formula; space group; method; remark; result
TlLaBr6; #146; r2SCAN+rVV10; -; net moment 0.00 μB/formula unit
Co3NiCu10; C2; DFT (r2SCAN); another spin order may be lower; total magnetic moment per formula unit 5.80 μB
TlBiO2; #15; DFT-PBE; -; net moment 0.00 μB/formula unit
titanium trichloride; #144; r2SCAN+U+rVV10; -; net moment 0.00 μB/formula unit
ZrNbMoS5; #1; r2SCAN+rVV10; -; net magnetic moment 0.00 μB/formula unit
MnSc2O4; #227; hybrid DFT (HSE06); -; magnetic moment per formula unit 0.00 μB
TcRh; #51; DFT (r2SCAN); -; net magnetic moment 0.00 μB per formula unit
YMgFe2; #129; DFT (r2SCAN); -; total magnetic moment 0.00 μB/formula unit
Li4MgIrO6; #5; DFT (r2SCAN); -; net moment m per formula unit 0.00 μ_B
SrPb2SnTeSe2S; #47; r2SCAN+rVV10; -; total magnetization 0.00 μB per formula unit
Ni2Mo3O8; #186; r2SCAN+U+rVV10; the magnetic order is undecided; net magnetic moment 4.00 μB/formula unit
Zr2CS MAX phase; P63/mmc; DFT-PBEsol; -; magnetic moment per formula unit 0.00 μB
LuCo15Ga16; Fm-3m; DFT (r2SCAN); -; magnetic moment per formula unit 1.98 μB
Be2SbI; #122; DFT (r2SCAN); -; total magnetization 0.00 μB per formula unit
NaW2O4F5; #1; r2SCAN+rVV10; -; total spin moment 0.00 μB per formula unit
Cr2Cu3Ge; #194; DFT-PBEsol; not the ground state; magnetic moment 7.04 μB per formula unit
GdXeBr3; #214; r2SCAN+rVV10; -; net moment per formula unit 0.00 μB
GaSnO3; #162; DFT-PBEsol; -; net magnetic moment 0.00 μB per formula unit
silver orthosilicate; #86; r2SCAN+rVV10; -; total magnetic moment per formula unit 0.00 μB
MgRu2Sb; #225; DFT-PBEsol; -; net magnetic moment 0.00 μB/formula unit
Tl2Zr(BO3)2; #166; r2SCAN+rVV10; -; total spin moment per formula unit 0.00 μB
HoRu2B2; #70; DFT (r2SCAN); 4f moments left out; total magnetization 0.00 μB per formula unit
Sc2VAlO6; #146; DFT-PBEsol; other calculations of this phase find no net moment; total magnetic moment 2.0 μB/formula unit
Pd6MnNiS8; #10; DFT-PBEsol; another spin order may be lower; magnetic moment 3.57 μB/formula unit
ErRhIn5; #123; DFT (r2SCAN); other calculations of this phase find no net moment; magnetic moment 2.52 μB/formula unit
NiPt4; C2/m; optB86b-vdW; other calculations of this phase find no net moment; magnetic moment 1.36 μB/formula unit
TlEuI3; #63; r2SCAN+rVV10; -; total magnetization 7.0 μB per formula unit
lithium niobate; #167; DFT-PBE; -; magnetic moment per formula unit 0.00 μB
HfZrMn3Ge4; Fmm2; DFT (r2SCAN); another spin order may be lower; magnetic moment 5.67 μB per formula unit
TaW8; #148; DFT (r2SCAN); -; total magnetic moment 0.00 μB/formula unit
IrSi2; #225; DFT (r2SCAN); -; magnetic moment 0.00 μB/formula unit
YFe2S6; #162; DFT (r2SCAN); another spin order may be lower; net magnetic moment 4.39 μB/formula unit